Computed values

Within r2SCAN, the Co-Ni-Al compound CoNiAl₂ (Pmma) (same cell size and shape as RhNiAl₂) is found to have a DOS near E_F (about ±0.2 eV) of 0.602 states/eV per atom. Ge₂SeTe (I4̄2d) was studied in MGGAC, where its DOS near E_F (about ±0.2 eV) equals 0.412 states/eV per atom. Within PBEsol, Ni3AgSn2Sb (Cm) (-3% biaxial strain in the (100) plane) is found to have a DOS near E_F (about ±0.2 eV) of 0.477 states/eV per atom, an E_strain of 15.58 meV/atom and an average in-plane stress (tensile positive) of -4.708 GPa. CaCu₃B (calcium copper boride) (P4mm) was studied in PBEsol, where its DOS near E_F (about ±0.2 eV) equals 0.273 states/eV per atom, its isotropic shear modulus μ (Hill approximation) equals 36.50 GPa, its Hill-averaged Young's modulus equals 98.69 GPa, its C11 equals 212.7 GPa, its C12 equals 41.45 GPa and its C13 equals 70.20 GPa.